Simulation summary

r2SCAN meta-GGA predicts that Be₁₇Ru₂ (No. 166) has a formation energy from the elements of -0.2 eV per atom. r2SCAN meta-GGA predicts that GaCo₃ (No. 59) has a formation energy from the elements of 0.0 eV per atom. MS2 gives cubic VO a formation energy from the elements of -2.1 eV per atom. In the lab, it shows a formation enthalpy of -431.8 kJ/mol (face-centred cubic, 298 K). r2SCAN meta-GGA gives Fe₂Mn₃SiC (No. 227) a formation energy from the elements of -0.1 eV per atom. r2SCAN+rVV10 predicts that Zr₂IClBr₄ (No. 6) (remark: doubtful: it includes the strain energy of another functional's geometry) has a formation energy from the elements of -1.8 eV per atom. r2SCAN+U gives Mg5CoO6 (C2/m) a formation energy from the elements of -2.7 eV per atom. r2SCAN+D4 gives BaAl2O4 (Ama2) a formation energy from the elements of -3.4 eV per atom. Experiment gives BaAl2O4 (hexagonal, P63) a formation enthalpy of -2324.2 kJ/mol (298 K). B3LYP gives In₂Na₂GeS₆ (No. 9) a formation energy from the elements of -0.9 eV per atom. r2SCAN meta-GGA gives CaKCsF₄ (No. 107) a formation energy from the elements of -3.5 eV per atom. r2SCAN+U predicts that KPbCr2F9 (Pnma) has a formation energy from the elements of -3.0 eV per atom. r2SCAN meta-GGA predicts that AgTiZr₂N (No. 123) has a formation energy from the elements of -0.9 eV per atom. r2SCAN meta-GGA gives PtCaSi₃ (No. 65) a formation energy from the elements of -0.6 eV per atom. r2SCAN+rVV10 predicts that SnPaNa₂Te₄ (No. 10) has a formation energy from the elements of -0.9 eV per atom. r2SCAN meta-GGA predicts that In₂PdNa₃O₆ (No. 12) has a formation energy from the elements of -1.6 eV per atom. r2SCAN+rVV10 gives Cd₂HgS₃ (No. 9) a formation energy from the elements of -0.6 eV per atom. r2SCAN meta-GGA predicts that Pd2AuZn (P4/mmm) has a formation energy from the elements of -0.4 eV per atom. r2SCAN+U gives Ti3VO8 (C222) a formation energy from the elements of -3.0 eV per atom. PET-MAD-S 1.6+D3(BJ) (machine-learned potential) predicts that YHAt₂ (No. 194) has a formation energy from the elements of -1.3 eV per atom. MACE-MPA-0+D3(BJ) (machine-learned potential) gives TaAg₇O₆ (No. 146) a formation energy from the elements of -0.8 eV per atom. r2SCAN+U gives MnCu₂GeO₄ (No. 21) a formation energy from the elements of -1.4 eV per atom. r2SCAN+U gives CuNaO₂ (No. 63) a formation energy from the elements of -1.1 eV per atom. SCAN gives LaNiZn4 (P-6m2) (remark: doubtful: it includes the strain energy of another functional's geometry) a formation energy from the elements of -0.3 eV per atom. rVV10 gives GaScTe₃ (No. 36) a formation energy from the elements of -0.7 eV per atom. r2SCAN+U predicts that SnCr₂PoO₈ (No. 65) has a formation energy from the elements of -1.7 eV per atom.